Crystal  Symmetry  Method  Result
KNaSr2Cl6  R3  hybrid DFT (HSE06)  volume of the unit cell (hexagonal axes) 949.3 Å³; number of formula units Z 3
zinc-blende ZnTe  -  DFT (PBE)  volume of the unit cell 234.0 Å³; number of formula units Z 4